We ran r²SCAN+rVV10 with HSE06 band edges on cubic CsH(100) on a rhombohedral Al2O3(01-12) substrate and found that its valence offset (film less substrate) is 2.78 eV and its conduction offset (film less substrate) is -2.20 eV.

We ran DFT-HSE06 on the point defect Cu(Zr) in CuNaS3Zr [Cmcm] and found that its transition level above valence band (-1/-2) is 0.17 eV, its transition level below conduction band (-1/-2) is 1.24 eV, its transition level above valence band (-2/-3) is 0.72 eV and its transition level below conduction band (-2/-3) is 0.68 eV.

We ran DFT-r2SCAN on GaMnRh2 [Fm-3m] and found that its lowest optical phonon at the zone centre (negative if imaginary) is 189.5 cm⁻¹.

We ran r²SCAN+rVV10 on C16H8Cl2N6NiO4 [P-1] and found that its bulk modulus is 32 GPa.